DFT results

Al4TeSe2S [Pm] | MACE-MPA-0+D3(BJ) (machine-learned potential) | volume of the unit cell: 202.7 Å³ | number of formula units Z: 1
WIn6O12 [R-3, No. 148] | r²SCANh | unit cell volume (hexagonal axes): 695.4 Å³ | number of formula units Z: 3 | volume per atom: 12.20 Å³
PtMgI6 [R-3, No. 148] | optB86b-vdW | unit-cell volume (hexagonal axes): 800.2 Å³ | number of atoms in the cell: 24
AuAgS4 [P2/c] | PET-OMat-S (machine-learned potential) | unit cell volume: 260.0 Å³ | number of formula units Z: 2
AlBN2 [Pmn21] | PET-OMAD-S (machine-learned potential) | volume of the conventional unit cell (8 atoms): 64.05 Å³
SrTiO3 (STO) [P4mm, No. 99] | PBE | cell volume: 61.62 Å³ | number of atoms in the cell: 5
LiFe5 [P4/mmm, No. 123] | PET-OMat-S (machine-learned potential) | cell volume: 72.51 Å³ | number of atoms in the cell: 6
Heusler AlNi2Hf | optB88-vdW | unit-cell volume (16 atoms): 224.4 Å³
RuRhIn2Ni4O12 [R3, No. 146] | r2SCAN | unit-cell volume (hexagonal axes, Z = 3): 628.2 Å³ | volume per atom: 10.47 Å³
Nb (niobium) | SG4 | cell volume (2 atoms): 34.95 Å³ | volume per atom: 17.48 Å³
TaHfBa2O6 [Fm-3m, No. 225] | r2SCAN | volume of the conventional unit cell: 562.9 Å³ | number of formula units Z: 4
ordered Ba0.5Sr0.5Ca2PSb [I4mm, No. 107] | r2SCAN | cell volume V: 737.9 Å³ | number of atoms in the cell: 20
ZrHfCSe [P-6m2, No. 187] | PET-OMAD-S (machine-learned potential) | volume of the unit cell: 125.7 Å³ | number of formula units Z: 2 | volume per atom: 15.72 Å³
NbPb2LaO6 [Amm2, No. 38] | MACE-MPA-0+D3(BJ) (machine-learned potential) | unit-cell volume: 355.8 Å³ | number of atoms in the cell: 20 | volume per atom: 17.79 Å³
ZrFe4Sn [F-43m] | r2SCAN | volume of the conventional unit cell (24 atoms): 359.5 Å³ | volume per atom: 14.98 Å³
Fe6AlGaSi4 [P6/mmm] | HSE06 (remark: doubtful) | unit-cell volume: 167.8 Å³ | number of formula units Z: 1
Ga12Ir3Co [Amm2, No. 38] | revPBE | unit cell volume (Z = 2): 582.5 Å³
AlZn2Ag6 [C2/c, No. 15] | r2SCAN | cell volume V: 589.3 Å³ | number of formula units Z: 4
AlNi2B2 [P2/m, No. 10] | SevenNet-l3i5 (machine-learned potential) | cell volume (Z = 1): 47.62 Å³ | volume per atom: 9.523 Å³
Hf5ZrAuSn [Pmm2] | PBEsol | unit cell volume: 162.6 Å³ | number of atoms in the cell: 8
MoMnN2 [P-6m2, No. 187] | SevenNet-l3i5 (machine-learned potential) | volume of the conventional unit cell: 75.85 Å³ | number of formula units Z: 2 | volume per atom: 9.481 Å³
TiCu3NaSe4 [P-42_1m, No. 113] | HSE06 | volume of the unit cell: 410.6 Å³ | number of atoms in the cell: 18 | volume per atom: 22.81 Å³
ScSbSe3 [Pnma, No. 62] | PBE+D3(BJ) | volume of the conventional unit cell: 464.4 Å³ | number of formula units Z: 4
GaRhSc2 [Fm-3m, No. 225] | r2SCAN | unit cell volume (Z = 4): 282.6 Å³